DFT results

| formula | space group | method | remark | result |
|---|---|---|---|---|
| RbGa3 | I-4m2, no. 119 | r2SCAN+rVV10 | - | heat of formation -0.23 eV atom⁻¹ |
| TaWMo2 | Fm-3m, no. 225 | r2SCAN meta-GGA | metallic, and in good metals electrons carry most of the heat | B/G 2.27; speed of sound (longitudinal) 5.48 km/s; shear-wave speed c_s 2.89 km/s; Debye-averaged speed of sound 3.23 km/s; Debye temp. 380 K; κ_ph,min 0.98 W/m-K |
| La5Pd2Au | I4/mcm, no. 140 | r2SCAN meta-GGA | - | mass density 8.07 g/cm^3 |
| RbCrCl3 | C2/c | DFT-LDA | not the ground state | largest on-site spin moment 4.027 Bohr magnetons |